First-principles data

Within PBE, AlYO₃ (space group R3m) is found to have a cell volume (hexagonal axes) of 181.0 Å³ and a number of atoms in the cell of 15.

Within HSE06, Sr₂Si₅N₈ (space group Pmn2₁) is found to have a cell volume (Z = 2) of 363.0 Å³.

Within SG4, RuV₅ (space group Cmmm) is found to have a cell volume of 155.3 Å³ and a number of atoms in the cell of 12.

Within r2SCAN, ordered In₀.₂₅Ga₀.₅Al₀.₂₅Sb (space group Pmm2) is found to have a cell volume of 244.0 Å³ and a number of atoms in the cell of 8.

Within r2SCAN+U, NbNi₃O₆ (space group P2/c) is found to have a cell volume (Z = 4) of 423.2 Å³.

Within r2SCAN, TiV2SiC4 (space group Pmm2) is found to have a cell volume of 92.03 Å³ and a number of atoms in the cell of 8.

AlIn₂Sb₃ (space group Fmmm) was studied in r2SCAN, where its cell volume (24 atoms) equals 641.5 Å³ and its volume per atom equals 26.73 Å³.

OsBaF₆ (space group R-3m) was studied in SevenNet-0 (machine-learned potential), where its cell volume (hexagonal axes) equals 374.3 Å³ and its number of atoms in the cell equals 24.